Calculated properties

formula, theory, remark, electron barrier [eV], hole barrier [eV]
ZnO(10-10) contacted by Mo3Ge, r2SCAN with HSE06 band edges, this method failed its lab check, -0.02, 2.52
tetragonal AlInAs2(001) [zincblende (100)] with a tetragonal TiAl3(001) overlayer, r2SCAN+rVV10 with HSE06 band edges, this method failed a lab check: a barrier's change between two metals on one substrate, 0.62, 0.78